DFT results

With r2SCAN+rVV10, we obtain for R-3m YOF(0001) on Pm-3m RuAl(111) (remark: an idealized interface; this method failed its lab check) a reciprocal of the relaxed-ion interface capacitance per unit area of 0.4 m²/F and a ΔEOT in the static (relaxed-ion) limit of 0.1 Å.

With r2SCAN+rVV10, we obtain for cubic LaAlO3(110) (distorted by relaxation) on fcc Pt(110) (remark: an idealized interface; this method failed its lab check) a reciprocal of the relaxed-ion interface capacitance per unit area of 0.1 m²/F and a ΔEOT in the static (relaxed-ion) limit of 0.0 Å.

Calculations on tetragonal MgF2(100) on bcc Mo(110) with r2SCAN+rVV10 (remark: an idealized interface; this method failed its lab check) yield a reciprocal of the relaxed-ion interface capacitance per unit area of -2.0 m²/F and a ΔEOT in the static (relaxed-ion) limit of -0.7 Å.